Simulation summary

## Hf<sub>4</sub>Os<sub>5</sub>Si [P4/mmm, #123], element: Si
DFT (r2SCAN) results
surface energy of the lowest termination of the easiest face: 1.96 J/m²
work function of the lowest termination of the easiest face: 3.24 eV
share of Si in the easiest face as seen from above: 39 %